Computed values

CaMg2Cu4 (I4/mcm), (100) facet, 7.7 Å film
functional: hybrid DFT (HSE06)
work function: 3.83 eV

TiMn2Co5 (I4/mmm)
functional: DFT (r2SCAN)
wavelength (dip in reflectance): 520 nm
reflectance (dip in reflectance): 51 %

Au3Ag4Cu2Sn3 (P3m1)
functional: hybrid DFT (HSE06)
calculated band gap: 0.00 eV

Hf2Ru5ZnB2 (P4/mbm)
functional: DFT (r2SCAN)
plasma frequency: 3.59 eV
rms Fermi velocity: 3.05 ×10⁵ m/s
resistivity times mean free path: 12.9 ×10⁻¹⁶ Ω m²
lowest plasma frequency: 2.94 eV
highest plasma frequency: 4.62 eV
resistivity times mean free path along best axis: 8.49 ×10⁻¹⁶ Ω m²